Computed values

We ran r2SCAN on ordered Hf$_{0.5}$Ti$_{0.5}$In [P4/mmm, #123] and found that its net spin moment is 0.00 Bohr magnetons per atom.
We ran r2SCAN+rVV10 on TaSi$_2$ (10$\bar{1}$1) (P6$_4$22) on an Y$_2$BiO$_2$ (001) (I4/mmm) substrate, fit 2 and found that its work of separation W$_{sep}$ is 2.57 J/m^2, its minimum distance across the interface d$_{min}$ is 2.89 Å and its interfacial contact potential is 0.954 eV.
When C$_{15}$H$_{14}$O$_5$ [P2$_1$, #4] is calculated with r2SCAN+rVV10, the energy above the convex hull is 266 meV atom⁻¹, the cohesive energy of the solid is 5.03 eV/atom and the density is 1.38 g/cm³.
We ran MACE-MPA-0 (machine-learned potential) on BaSiN2 [I-42d] (remark: without LO-TO splitting) and found that its highest Γ-point phonon frequency is 913 cm^-1.
When WCo7 [P-6m2] is calculated with PBEsol, the spin-resolved e-ph coupling parameter λ (minority spin) is 0.41 and the λ$_{tr}$ (minority spin) is 0.44.
We ran HSE06 on Ta$_2$Pd [I4/mmm, #139] and found that its V/N is 16.8 Å³/atom.
When CrPd$_4$ [I4/m, #87] is calculated with r2SCAN, the resistivity–mean free path product along the worst axis is 11.9 ×10⁻¹⁶ Ω m².
We ran r2SCAN on Sr$_2$Cr$_3$As$_2$O$_2$ [I4/mmm, #139] and found that its partial DOS of Sr 4d states at E$_F$ per eV and Sr atom is 0.072, its partial DOS of Cr 3d states at E$_F$ per eV and Cr atom is 0.72, its partial DOS of As 4s states at E$_F$ per eV and As atom is 0.026, its partial DOS of As 4p states at E$_F$ per eV and As atom is 0.38 and its partial DOS of O 2p states at E$_F$ per eV and O atom is 0.023.
When RuRhZnSi [F$\bar{4}$3m, #216] is calculated with r2SCAN, the spectral reflectance R(λ) at 450 nm is 46 %, the spectral reflectance R(λ) at 550 nm is 45 %, the spectral reflectance R(λ) at 633 nm is 41 % and the spectral reflectance R(λ) at 650 nm is 41 %.
When ordered Mo$_{0.5}$W$_{0.5}$Al$_2$ [Cmmm, #65] is calculated with PBEsol, the wavenumber of the lowest-lying optical phonon at the Brillouin zone centre (negative if imaginary) is -142.1 cm^-1.
We ran MS-B86bl on LiZnAs [P6$_3$mc, #186] and found that its formation enthalpy is -0.49 eV/atom.
When electron transport in BaH$_2$ [P6$_3$/mmc, #194] is calculated with r2SCAN+SOC, the S (600 K, doping 1e+18 cm⁻³) is -601 uV/K, the S (600 K, doping 1e+19 cm⁻³) is -404 uV/K, the S (600 K, doping 1e+20 cm⁻³) is -214 uV/K and the S (600 K, doping 1e+21 cm⁻³) is -71 uV/K.
When TiVO$_4$ [I4$_1$md, #109] (+1% uniaxial strain along [100]) is calculated with PBEsol, the density of states N(E) averaged over approximately E$_F$ ± 0.4 eV is 0.342 states/eV per atom, the degree of spin polarisation around E$_F$ is 79.25 %, the largest atomic spin magnetic moment is 0.971 μ_B, the strain energy is 1.082 meV atom⁻¹ and the uniaxial stress (+ tensile, − compressive) is 3.748 GPa.
When Fm-3m CaTe(100) on P-3m1 CaMg2Bi2(01-11), fit 3 is calculated with r2SCAN+rVV10 with HSE06 band edges, the valence band offset ΔE$_v$ (positive if lower in the substrate) is -1.31 eV and the conduction band offset ΔE$_c$ (positive if lower in the substrate) is 0.142 eV.
When HfCo$_4$Zn [F$\bar{4}$3m, #216] is calculated with PBEsol+DMFT, the computed band gap E$_g$ is 0.00 eV.
When ScZrAsP [P4/mmm] is calculated with r2SCAN, the shear modulus is 74.7 GPa, the E-modulus is 185 GPa, the Poisson's ratio (μ) is 0.24, the density is 5.18 g/cm³, the hydrostatic bulk modulus is 117 GPa and the universal anisotropy index A^U is 0.71.
We ran r2SCAN on Pt$_4$GaSb [P4/mmm, #123] and found that its interband part of Im ε(ω) at a photon energy of 0.5 eV is 43, its interband part of Im ε(ω) at a photon energy of 0.75 eV is 21, its interband part of Im ε(ω) at a photon energy of 1 eV is 18, its interband part of Im ε(ω) at a photon energy of 1.25 eV is 15, its interband part of Im ε(ω) at a photon energy of 1.5 eV is 17 and its interband part of Im ε(ω) at a photon energy of 2 eV is 16.
When Pd$_8$AlGe$_2$ [Immm, #71] is calculated with r2SCAN, the DOS at the Fermi level is 0.29 per eV per atom.
When La$_3$AlC$_3$ [Pmma, #51] is calculated with r2SCAN+rVV10, the plasma frequency is 2.62 eV, the rms electron group velocity at E$_F$ is 3.39 ×10⁵ m/s, the product of electrical resistivity ρ and carrier mean free path λ is 26.9 ×10⁻¹⁶ Ω m², the lowest Drude plasma frequency is 1.82 eV, the largest principal value of ω$_p$ is 2.98 eV and the best-axis ρλ is 20.8 ×10⁻¹⁶ Ω m².
When orthorhombic Ag$_8$SiS$_6$ is calculated with an optimally tuned hybrid (PBE-based), the tuned short-range Fock exchange fraction α is 27.6 % and the spatial spread of the Wannier orbital on which the hybrid functional is tuned is 2.29 Å².
When YbSnTeO$_6$ [P312, #149] is calculated with r2SCAN, the resistivity–mean free path product along the worst axis is 101 ×10⁻¹⁶ Ω m².
When amorphous Al$_2$O$_3$ with a Cd$_3$Ga overlayer is calculated with r2SCAN with HSE06 band edges (remark: a learned potential made the glass; doubtful), the hole injection barrier is 4.523 eV.
When La$_3$MnS$_6$ [Cmc2$_1$, #36] is calculated with r2SCAN+rVV10, the root-mean-square displacement of La along one axis at 0 K is 0.039 Å, the root-mean-square displacement of Mn along one axis at 0 K is 0.049 Å and the root-mean-square displacement of S along one axis at 0 K is 0.056 Å.
When Eu$_2$HFCl$_2$ [P$\bar{4}$m2, #115] (1 + 1 superlattice) is calculated with HSE06, the net spin moment is 2.33 Bohr magnetons per atom.
We ran r2SCAN on 193Ir Mössbauer spectroscopy of YIrZn$_{11}$ [C2/m, #12] and found that its Ir isomer shift relative to Ir metal is -0.44 mm/s.
When Cs$_3$TlIn$_2$Br$_6$ [C2/m, #12] is calculated with r2SCAN+rVV10, the computed direct band gap is 2.75 eV and the computed E$_g$^SOC is 2.66 eV.
When ScNpZrO$_6$ [P4$_2$nm, #102] is calculated with r2SCAN shifted to the HSE06 gap, the absorption threshold for vertical transitions at α = 1 μm⁻¹ is 3.37 eV, the computed blueshift of the absorption onset from the bandgap is 0.21 eV, the absorption threshold for vertical transitions at α = 10 μm⁻¹ is 3.84 eV, the α$_{dir}$(589 nm) is 0.00 per μm and the ideal PCE at 0.5 μm absorber thickness (direct transitions only) is 1.4 %.
We ran r2SCAN+rVV10 on monolayer GaS on Os(10-10) (remark: the sheet didn't stay whole) and found that its work of adhesion W$_{adh}$ for rigid separation is 1.69 J/m^2, its sheet-to-surface distance is 2.12 Å, its work function Φ of the contact is 5.13 eV and its E$_{vac}$(with sheet) − E$_{vac}$(without sheet) is -0.619 eV.
We ran r2SCAN+U on ordered CoIn$_{0.5}$Al$_{0.5}$O$_3$ [P2$_1$2$_1$2$_1$, #19] and found that its density is 6.32 g/cm³ and its E$_{hull}$ (compound itself excluded from the hull) is 59 meV atom⁻¹.
We ran HSE06 on HfWSSe$_3$ [P3m1, #156] and found that its computed band gap E$_g$ is 0.00 eV.
We ran r2SCAN+rVV10 on C$_{19}$H$_{10}$BrCl$_3$O [P$\bar{1}$, #2] and found that its bromine 4p occupation number per atom is 5.0, its occupied Br 4p band centre relative to the VBM is -2.66 eV, its chlorine 3p occupation number per atom is 5.0 and its occupied Cl 3p band centre relative to the VBM is -3.57 eV.
When Sc$_5$MgGa$_3$ [P6$_3$/mcm, #193] is calculated with r2SCAN, the elastic stiffness C11 is 146 GPa, the elastic stiffness C12 is 60.5 GPa, the elastic stiffness C13 is 29.3 GPa, the elastic stiffness C33 is 147 GPa and the elastic stiffness C44 is 56.4 GPa.